pyrophanite (MnTiO3) (space group R-3)
functional: PBE+U
conventional cell volume (hexagonal axes): 337.2 Å³
number of formula units Z: 6

SrLaLuO4 (space group Pmc21, no. 26)
functional: r2SCAN+rVV10
conventional cell volume (14 atoms): 214.2 Å³

CaYPd2Sn2 (space group P-3m1, no. 164)
functional: r2SCAN+D3(BJ)
conventional cell volume: 132.9 Å³
number of formula units Z: 1

epsilon-Co (space group P4132, no. 213)
functional: MEAM (force field)
conventional cell volume: 225.0 Å³
number of atoms in the cell: 20

Mo2O3 (space group Ia-3)
functional: r2SCAN+U
conventional cell volume (Z = 16): 994.4 Å³

ScKTe2 (space group P-3m1, no. 164)
functional: DFT-LDA
conventional cell volume (4 atoms): 120.4 Å³

Sr2In2O5 (space group P4/mmm, no. 123)
functional: HSE
conventional cell volume: 137.1 Å³
number of formula units Z: 1
volume per atom: 15.23 Å³

GaAl3AsPSb2 (space group Cm)
functional: r²SCAN
conventional cell volume: 404.5 Å³
number of formula units Z: 2
volume per atom: 25.28 Å³